Simulation summary

L21 GaCo2V
functional: LDA
total spin moment: 1.97 μB per formula unit

RbY3(CN2)5 [Pnna]
functional: r2SCAN
total magnetic moment: 0.00 μB per formula unit

CoBa2F6 [I4/mmm]
functional: r2SCAN
magnetic moment: 0.00 μB/formula unit

K2NiN4O12 [Cc]
functional: r2SCAN+rVV10
remark: the magnetic order is undecided
net magnetic moment: 0.00 μB per formula unit

Ge5Si11 [P1]
functional: r2SCAN
total spin moment: 0.00 μB per formula unit

CaLa8Pd6 [R-3]
functional: r2SCAN
net moment per formula unit: 0.00 μB

aluminum monoxycarbide [Pmc2_1]
functional: r2SCAN
magnetic moment: 0.00 μB/formula unit

PbTlMg2 [Fm-3m]
functional: r2SCAN
magnetic moment per formula unit: 0.00 μB

Os3Hf2Sb2 [R3m]
functional: PBE
magnetic moment: 0.00 μB per formula unit

MnCo2Ga3 [P4/mmm]
functional: HSE06
remark: other calculations of this phase find no net moment
magnetic moment: 5.93 μB per formula unit

B4As3P [P-4m2]
functional: HSE06
total magnetic moment per formula unit: 0.00 μB

BaTeCl6 [P6_3/m]
functional: r2SCAN+rVV10
total magnetic moment: 0.00 μB per formula unit

AuEuGe [P-6m2]
functional: optB86b-vdW+U
remark: other calculations of this phase find no net moment
magnetic moment per formula unit: 7.00 μB

AgLuOSe [Pcca]
functional: r2SCAN+D4
total magnetic moment: 0.00 μB per formula unit

ScRbCs2F6 [Fm-3m]
functional: r2SCAN
total spin moment per formula unit: 0.00 μB

Ta3VSb12O32 [P1]
functional: HSEsol
total spin moment per formula unit: 0.00 μB